DFT results

Cd3Cs2Te4 in Ibam, temperature: 300 by Boltzmann equation in the hybrid HSE06 → direction-averaged lattice thermal conductivity κ_lat at 300 K from the HSE06 phonon BTE 0.35 W/m·K, lowest principal lattice thermal conductivity (LTC) at 300 K from an HSE06 phonon BTE calculation 0.23 W/m·K, κ_L anisotropy (max/min) at 300 K from the HSE06 phonon BTE 1.76, mode-averaged relative phonon linewidth ⟨Γ/ω⟩ (HSE06 + BTE, 300 K) 4.75 %, fractional contribution of the wave-like channel to κ_ph at T = 300 K (BTE, HSE06 force constants) 27.30 %
CoKO2 in P4/nmm, temperature: 300 by Boltzmann equation in the hybrid HSE06 (remark: without scattering by spins) → direction-averaged lattice thermal conductivity κ_lat at 300 K from the HSE06 phonon BTE 7.96 W/m·K, lowest principal lattice thermal conductivity (LTC) at 300 K from an HSE06 phonon BTE calculation 5.10 W/m·K, κ_L anisotropy (max/min) at 300 K from the HSE06 phonon BTE 1.84
Ra5Ta4O15 in P-3m1, temperature: 300 by Boltzmann equation in the hybrid HSE06 → direction-averaged lattice thermal conductivity κ_lat at 300 K from the HSE06 phonon BTE 2.29 W/m·K, lowest principal lattice thermal conductivity (LTC) at 300 K from an HSE06 phonon BTE calculation 1.77 W/m·K, κ_L anisotropy (max/min) at 300 K from the HSE06 phonon BTE 1.45, mode-averaged relative phonon linewidth ⟨Γ/ω⟩ (HSE06 + BTE, 300 K) 2.42 %, fractional contribution of the wave-like channel to κ_ph at T = 300 K (BTE, HSE06 force constants) 16.94 %
Ga2CdSiP4 in I-42m, temperature: 300 by Boltzmann equation in the hybrid HSE06 → direction-averaged lattice thermal conductivity κ_lat at 300 K from the HSE06 phonon BTE 25.11 W/m·K, lowest principal lattice thermal conductivity (LTC) at 300 K from an HSE06 phonon BTE calculation 22.21 W/m·K, κ_L anisotropy (max/min) at 300 K from the HSE06 phonon BTE 1.20, mode-averaged relative phonon linewidth ⟨Γ/ω⟩ (HSE06 + BTE, 300 K) 0.64 %, fractional contribution of the wave-like channel to κ_ph at T = 300 K (BTE, HSE06 force constants) 0.26 %
V2SrO5 in Pmmn, temperature: 300 by Boltzmann equation in the hybrid HSE06 (remark: without scattering by spins) → direction-averaged lattice thermal conductivity κ_lat at 300 K from the HSE06 phonon BTE 6.39 W/m·K, lowest principal lattice thermal conductivity (LTC) at 300 K from an HSE06 phonon BTE calculation 4.08 W/m·K, κ_L anisotropy (max/min) at 300 K from the HSE06 phonon BTE 2.11